Computed values

titanium(IV) oxide-OI (Pbca, #61) by r2SCANh -> cell volume 228.0 Å³, number of atoms in the cell 24
CsCuO (cesium copper oxide) (I4/mmm, #139) by PET-OMAD-S (machine-learned potential) -> conventional cell volume (Z = 8) 568.1 Å³
Sn2Ti2SSe7 (P3m1) by rev-vdW-DF2 -> volume of the conventional unit cell (12 atoms) 285.1 Å³, volume per atom 23.76 Å³
SrNi2Al3 intermetallic (P6/mmm, #191) by SevenNet-l3i5 (machine-learned potential) -> unit cell volume 104.3 Å³, number of atoms in the cell 6
Ti3MnC4 (Cmmm) by r2SCAN meta-GGA -> cell volume V (16 atoms) 156.2 Å³
KNaLiP (R3m) by DFT (PBEsol) -> conventional cell volume (hexagonal axes) 309.9 Å³, number of atoms in the cell 12
perfluoromethane phase II by MACE-MPA-0+D3(BJ) (machine-learned potential) -> unit cell volume 304.7 Å³, number of atoms in the cell 20
Ge2SnO4 (C2/m) by DFT (PBEsol) -> volume of the unit cell (Z = 2) 194.6 Å³
Ti3VO8 (titanium vanadium oxide) (C2/m, #12) by SevenNet-l3i5 (machine-learned potential) -> unit-cell volume (24 atoms) 254.7 Å³
Sc2AlGaO6 (scandium aluminum gallium oxide) (Cm, #8) by MACE-MPA-0 (machine-learned potential) -> unit-cell volume (20 atoms) 226.5 Å³, volume per atom 11.33 Å³
Ta2Pt2S6TeSe (Cm, #8) by DFT (PBEsol) -> unit cell volume 471.7 Å³, number of atoms in the cell 24
EuAuSb (P63/mmc) by revPBE -> volume of the conventional unit cell (6 atoms) 168.5 Å³
Sc6Hf4C8Te (P2/m, #10) by r2SCAN meta-GGA -> unit cell volume 290.3 Å³, number of formula units Z 1
Cd3Hg4SSe6 (Cm, #8) by r2SCAN meta-GGA -> cell volume V 807.0 Å³, number of atoms in the cell 28
strontiofluorite (strontium difluoride) by DFT (PBE) -> unit-cell volume (12 atoms) 200.9 Å³, volume per atom 16.74 Å³
Au2Al2C3 (gold aluminum carbide) (R3m, #160) by DFT-LDA -> unit cell volume (hexagonal axes, Z = 3) 270.5 Å³
ZrSiCSn (P3m1, #156) by r2SCAN meta-GGA -> volume of the unit cell 76.62 Å³, number of atoms in the cell 4
Cu2CoGeSe4 (I-42m, #121) by r2SCAN meta-GGA (remark: not the ground state) -> cell volume V (Z = 2) 341.3 Å³
BeHg3Te4 (beryllium mercury telluride) (I-42m, #121) by MS0 -> unit cell volume (Z = 2) 491.5 Å³, volume per atom 30.72 Å³
MgAg2SiS4 (P-42m, #111) by DFT (PBEsol) -> unit cell volume 168.1 Å³, number of atoms in the cell 8
CoNi5Cu2 intermetallic (Pm, #6) by EAM (force field) -> cell volume (8 atoms) 89.08 Å³
Ru2CoCu intermetallic (P-6m2, #187) by DFT (PBEsol) -> cell volume V (Z = 1) 49.05 Å³
B3N2As (I-4m2, #119) by r2SCAN meta-GGA -> volume of the unit cell (Z = 2) 98.37 Å³
Mn2Fe5Ni (P4mm) by DFT (PBEsol) -> unit cell volume (Z = 1) 87.21 Å³
Ag4S3 (silver sulfide) (I41/amd, #141) by PET-OMat-S (machine-learned potential) -> volume of the conventional unit cell 703.0 Å³, number of atoms in the cell 28, volume per atom 25.11 Å³
Mn2CSb (P63/mmc, #194) by DFT (PBEsol) -> volume of the unit cell 101.0 Å³, number of formula units Z 2, volume per atom 12.63 Å³
InGaPAs (P3m1) by optB88-vdW -> unit cell volume 203.7 Å³, number of formula units Z 2
AgAl7 intermetallic (C2/m, #12) by DFT (PBEsol) -> unit cell volume 259.9 Å³, number of formula units Z 2
ZrMoCN (R3m, #160) by SevenNet-0 (machine-learned potential) -> unit cell volume (hexagonal axes) 135.0 Å³, number of formula units Z 3
molybdenum mononitride (P63/mmc, #194) by DFT (PBE) -> volume of the unit cell 80.56 Å³, number of formula units Z 4, volume per atom 10.07 Å³
pyrite-type osmium diselenide by DFT (PBE) -> unit-cell volume (12 atoms) 216.7 Å³
Sr4Zn intermetallic (I4/mmm, #139) by DFT (PBEsol) -> cell volume 418.2 Å³, number of formula units Z 2